HSE06 with spin–orbit coupling predicts that mobile holes (h⁺) in ZnMgLa2S5 (#36) has a thermoelectric power (TEP) at 900 K with doping of 1e+18 per cubic centimetre of 688 μV/K, a thermoelectric power (TEP) at 900 K with doping of 1e+19 per cubic centimetre of 490 μV/K, a thermoelectric power (TEP) at 900 K with doping of 1e+20 per cubic centimetre of 298 μV/K and a thermoelectric power (TEP) at 900 K with doping of 1e+21 per cubic centimetre of 128 μV/K.